CoPt3 (space group I4/mmm) by r²SCAN+rVV10 => total spin moment per formula unit 3.07 μB
Co12YB6 (space group R-3m) by r²SCAN => net magnetic moment 9.60 μB per formula unit
SnPb3Te4 (space group P4/mmm) by r²SCAN+rVV10 => magnetic moment per formula unit 0.00 μB
AmCl2 (space group P21/c) by r²SCAN (remark: another spin order may be lower) => total spin moment 7.00 μB/formula unit
Co2Fe3V3 (space group P-4m2) by PBEsol (remark: another spin order may be lower) => net magnetic moment 8.27 μB per formula unit
ZnTh2TiP2N8 (space group C2) by PBEsol => magnetic moment per formula unit 0.00 μB
ZnCd2MgO4 (space group Imma) by r²SCANh => total magnetic moment 0.00 μB/formula unit
double perovskite Ca2FeOsO6 (space group P21/c) by r²SCAN+U => total spin moment 2.0 μB/formula unit